Computed values

Formula	Space group	System	Functional	Result
NiCaSr$_{3}$	P2$_{1}$/m	-	r²SCAN	E$_{f}$ 0.04 eV atom⁻¹
MoNbZr	P3m1	-	HSE	min. optical phonon freq. at Γ (imag. as negative) 162.4 1/cm
TaFePtPd	I-4m2	+2% biaxial strain in the (001) plane, other dimensions held	r²SCAN	min. optical phonon freq. at Γ (imag. as negative) 101.0 1/cm
V$_{3}$AsO$_{9}$	Cc	-	r²SCAN	electron density-of-states effective mass 2.3 mₑ; effective conduction band density of states (300 K) 8.9e+19 per cm³; energy difference between the first and second conduction bands 0.16 eV; m$_{h}$ 3.8 mₑ; m$_{h}$* (DOS) 6.3 mₑ; effective density of states in the valence band at 300 K 4e+20 per cm³